DFT results

With GW (G0W0 from r²SCAN+U), we obtain for Y5Ir2O12 (No. 12) a quasiparticle weight at the valence band maximum of 0.70 and a Z(CBM) of 0.71.
Calculations on AuCrS2 (No. 166) with GW (G0W0 from r²SCAN) yield a quasiparticle weight at the valence band maximum of 0.76 and a Z(CBM) of 0.71.
Calculations on NaCd4P3 (No. 166) with GW (G0W0 from r²SCAN) yield a quasiparticle weight at the valence band maximum of 0.73 and a Z(CBM) of 0.75.
With GW (G0W0 from r²SCAN), we obtain for CuZrF6 (P-1) a quasiparticle weight at the valence band maximum of 0.72 and a Z(CBM) of 0.72.